tetragonal La$_{2}$PdZn$_{7}$ in P$\bar{4}$m2, tetragonal by r²SCAN → plasma frequency 4.28 eV, rms Fermi velocity 4.72 ×10⁵ m/s, resistivity times mean free path 13.7 ×10⁻¹⁶ Ω m², lowest plasma frequency 3.50 eV, highest plasma frequency 4.62 eV, resistivity times mean free path along best axis 11.5 ×10⁻¹⁶ Ω m²
tetragonal SrAg$_{6}$Sb$_{2}$ in P4/mmm, tetragonal by r²SCAN → plasma frequency 5.07 eV, rms Fermi velocity 8.90 ×10⁵ m/s, resistivity times mean free path 18.1 ×10⁻¹⁶ Ω m², lowest plasma frequency 4.59 eV, highest plasma frequency 5.93 eV, resistivity times mean free path along best axis 14.8 ×10⁻¹⁶ Ω m²
LaPdCuAu in R3m by r²SCAN → plasma frequency 4.09 eV, rms Fermi velocity 6.23 ×10⁵ m/s, resistivity times mean free path 19.3 ×10⁻¹⁶ Ω m², lowest plasma frequency 2.72 eV, highest plasma frequency 4.63 eV, resistivity times mean free path along best axis 15.6 ×10⁻¹⁶ Ω m²
monoclinic Pt$_{3}$CuZn in C2/c, monoclinic by r²SCAN → plasma frequency 5.42 eV, rms Fermi velocity 6.29 ×10⁵ m/s, resistivity times mean free path 11.0 ×10⁻¹⁶ Ω m², lowest plasma frequency 4.06 eV, highest plasma frequency 6.47 eV, resistivity times mean free path along best axis 7.57 ×10⁻¹⁶ Ω m²
NiIn3Sn in C2/m by r²SCAN → plasma frequency 5.68 eV, rms Fermi velocity 7.96 ×10⁵ m/s, resistivity times mean free path 12.8 ×10⁻¹⁶ Ω m², lowest plasma frequency 5.48 eV, highest plasma frequency 5.89 eV, resistivity times mean free path along best axis 12.1 ×10⁻¹⁶ Ω m²
orthorhombic ScGaGe in Cmmm, orthorhombic by r²SCAN → plasma frequency 5.48 eV, rms Fermi velocity 6.96 ×10⁵ m/s, resistivity times mean free path 12.1 ×10⁻¹⁶ Ω m², lowest plasma frequency 5.11 eV, highest plasma frequency 5.73 eV, resistivity times mean free path along best axis 10.5 ×10⁻¹⁶ Ω m²
rhombohedral CaY$_{2}$Cu$_{9}$ in R$\bar{3}$m, rhombohedral by r²SCAN → plasma frequency 4.11 eV, rms Fermi velocity 4.16 ×10⁵ m/s, resistivity times mean free path 13.4 ×10⁻¹⁶ Ω m², lowest plasma frequency 4.01 eV, highest plasma frequency 4.16 eV, resistivity times mean free path along best axis 12.9 ×10⁻¹⁶ Ω m²
CrAu8Ga2 in C2/m by r²SCAN → plasma frequency 5.21 eV, rms Fermi velocity 8.12 ×10⁵ m/s, resistivity times mean free path 15.5 ×10⁻¹⁶ Ω m², lowest plasma frequency 4.52 eV, highest plasma frequency 5.93 eV, resistivity times mean free path along best axis 12.8 ×10⁻¹⁶ Ω m²
orthorhombic La$_{2}$Pd$_{2}$Ge$_{3}$ in Cmcm, orthorhombic by r²SCAN → plasma frequency 2.26 eV, rms Fermi velocity 3.02 ×10⁵ m/s, resistivity times mean free path 32.9 ×10⁻¹⁶ Ω m², lowest plasma frequency 1.73 eV, highest plasma frequency 2.74 eV, resistivity times mean free path along best axis 24.4 ×10⁻¹⁶ Ω m²
orthorhombic MgAg$_{3}$ZnAl in Cmcm, orthorhombic by r²SCAN → plasma frequency 7.54 eV, rms Fermi velocity 12.0 ×10⁵ m/s, resistivity times mean free path 10.7 ×10⁻¹⁶ Ω m², lowest plasma frequency 7.45 eV, highest plasma frequency 7.67 eV, resistivity times mean free path along best axis 10.4 ×10⁻¹⁶ Ω m²
trigonal CoNiAs$_{2}$ in P$\bar{3}$m1, trigonal by r²SCAN → plasma frequency 5.02 eV, rms Fermi velocity 4.87 ×10⁵ m/s, resistivity times mean free path 10.1 ×10⁻¹⁶ Ω m², lowest plasma frequency 4.78 eV, highest plasma frequency 5.14 eV, resistivity times mean free path along best axis 9.58 ×10⁻¹⁶ Ω m²
HfTa5Mo4 in P4/mmm by r²SCAN → plasma frequency 5.65 eV, rms Fermi velocity 4.86 ×10⁵ m/s, resistivity times mean free path 8.29 ×10⁻¹⁶ Ω m², lowest plasma frequency 3.77 eV, highest plasma frequency 6.39 eV, resistivity times mean free path along best axis 6.45 ×10⁻¹⁶ Ω m²